First-principles data

According to DFT-PBEsol, the (110) surface of Sc2RuIr (Fm-3m) (9.0 Å film) has a density of states within about 0.2 eV of the Fermi level of 0.860 states/eV per atom.

According to DFT-PBEsol, NbMoTi6 (P4/mmm) has a density of states within about 0.2 eV of the Fermi level of 1.535 states/eV per atom.

At the DFT (LDA) level, Ag5Cu3 (P2/m) (biaxial ε_∥ = +1.6%, (001) plane) shows a density of states within about 0.2 eV of the Fermi level of 0.312 states/eV per atom.

At the EV93 level, the (101) surface plane of IrO2 (iridium(IV) oxide) (P42/mnm) (slab thickness = 10.3 Å) shows a density of states within about 0.2 eV of the Fermi level of 0.538 states/eV per atom.

At the TPSS level, Ca2AgIn (P4/mmm) shows a density of states within about 0.2 eV of the Fermi level of 0.625 states/eV per atom.

According to DFT-HSE06, In2Sb7 (P-31m) (remark: doubtful) has a density of states within about 0.2 eV of the Fermi level of 0.300 states/eV per atom.

At the DFT-HSE06 level, Ti2Mo5Co (Pmmm) (+3% [100] uniaxial strain, lateral dimensions fixed) shows a density of states within about 0.2 eV of the Fermi level of 0.560 states/eV per atom, a spin polarisation near the Fermi level of 20.06 % and a largest spin moment on one atom of 1.838 μB.

At the r²SCAN-L level, HfSi (hafnium monosilicide) (Cmcm) shows a density of states within about 0.2 eV of the Fermi level of 0.261 states/eV per atom.

At the vdW-DF-C09 level, Ca2Co3Au (R-3m) shows a density of states within about 0.2 eV of the Fermi level of 0.850 states/eV per atom, a spin polarisation near the Fermi level of -52.69 % and a largest spin moment on one atom of 1.282 μB.

According to DFT-PBEsol, CaAuSb (P63mc) has a density of states within about 0.2 eV of the Fermi level of 0.065 states/eV per atom, a shear modulus (Hill average) of 32.43 GPa, a Young's modulus (Hill average) of 83.07 GPa, an elastic constant C11 of 132.5 GPa, an elastic constant C12 of 71.86 GPa and an elastic constant C13 of 39.35 GPa.

According to DFT-HSE06, AlB2-type TaB2 (P6/mmm) has a density of states within about 0.2 eV of the Fermi level of 0.277 states/eV per atom and a mean Fermi velocity of 10.43 10⁵ m/s.

At the OFR2 level, InAlAsSb (P4/mmm) (constrained to the InGaAsSb lattice) shows a density of states within about 0.2 eV of the Fermi level of 0.576 states/eV per atom and a mean Fermi velocity of 6.799 10⁵ m/s.

At the DFT-HSE06 level, Fe3Sn (P63/mmc) shows a density of states within about 0.2 eV of the Fermi level of 0.297 states/eV per atom, a spin polarisation near the Fermi level of -26.20 % and a largest spin moment on one atom of 3.087 μB. Measurements on it find an ordered moment of 2.27 μB (D0_19, for Fe, 77 K).

According to DFT-PBEsol, Fe2NiPb (P4/mmm) has a density of states within about 0.2 eV of the Fermi level of 0.737 states/eV per atom, a mean Fermi velocity of 2.827 10⁵ m/s, a spin polarisation near the Fermi level of -25.44 %, a shear modulus (Hill average) of 46.08 GPa, a Young's modulus (Hill average) of 125.3 GPa and an elastic constant C11 of 192.9 GPa.

At the DFT-PBEsol level, Co3Al4 (R3m) shows a density of states within about 0.2 eV of the Fermi level of 0.786 states/eV per atom, a spin polarisation near the Fermi level of -32.03 % and a largest spin moment on one atom of 1.370 μB.

At the DFT-HSE06 level, RuAu (P4/nmm) (on the lattice of NiAu) (remark: doubtful: it relaxed to a cell whose proportions differ from the given one's by over 8%) shows a density of states within about 0.2 eV of the Fermi level of 0.735 states/eV per atom and a mean Fermi velocity of 4.639 10⁵ m/s.

According to DFT-PBEsol, BaSrZn2SiSn (P3m1) has a density of states within about 0.2 eV of the Fermi level of 0.278 states/eV per atom, a shear modulus (Hill average) of 29.93 GPa, a Young's modulus (Hill average) of 73.78 GPa, an elastic constant C11 of 100.5 GPa, an elastic constant C12 of 28.07 GPa and an elastic constant C13 of 29.62 GPa.

According to DFT-r2SCAN, omega-phase titanium (uniaxial [1-100] strain of -1.2%) (remark: doubtful: the average over energy may be far from the value at the Fermi level itself, and can even change the other way) has a density of states within about 0.2 eV of the Fermi level of 0.837 states/eV per atom.

According to TM, CaLaAl2Si2 (P-3m1) has a density of states within about 0.2 eV of the Fermi level of 0.416 states/eV per atom.

According to DFT-r2SCAN, NiCuIn4 (P4/mmm) (at 3 GPa) has a density of states within about 0.2 eV of the Fermi level of 0.327 states/eV per atom.

At the r²SCAN+SOC level, TiRh2 (Cmmm) shows a density of states within about 0.2 eV of the Fermi level of 0.655 states/eV per atom.

At the DFT-PBEsol level, a (110) film of AuAg8 (about 12 Å thick ({100} on the underlying cubic axes)) shows a density of states within about 0.2 eV of the Fermi level of 0.309 states/eV per atom.

At the DFT-PBEsol level, Hf4CuGeN2 (P-6m2) shows a density of states within about 0.2 eV of the Fermi level of 0.361 states/eV per atom, a shear modulus (Hill average) of 83.82 GPa, a Young's modulus (Hill average) of 217.1 GPa, an elastic constant C11 of 286.3 GPa, an elastic constant C12 of 118.4 GPa and an elastic constant C13 of 124.2 GPa.

According to rev-vdW-DF2, ZrPt2Se6 (P-3m1) has a density of states within about 0.2 eV of the Fermi level of 0.130 states/eV per atom.